Computed values

Calculations on In$_{2}$GaAlSb$_{4}$ (R3m) with MACE-MPA-0 (machine-learned potential) yield a conventional cell volume (hexagonal axes) of 789.8 Å³ and a number of atoms in the cell of 24.
With PBE, we obtain for B2 NiMn a conventional cell volume (2 atoms) of 24.85 Å³ and a volume per atom of 12.42 Å³.